First-principles data

Ta$_3$SeBr$_7$ in P3m1 by r2SCAN+rVV10 → unit-cell volume 282.3 Å³, number of atoms in the cell 11, volume per atom 25.66 Å³
Si33C31 in Pm by r2SCAN meta-GGA → unit-cell volume (64 atoms) 677.8 Å³
Sr$_2$Be$_2$SnO$_6$ (strontium beryllium tin oxide) in R-3m by r2SCAN meta-GGA → unit-cell volume (hexagonal axes, Z = 3) 402.6 Å³
FeVO4 in C2/m by r2SCAN+U → unit-cell volume 279.8 Å³, number of atoms in the cell 24, volume per atom 11.66 Å³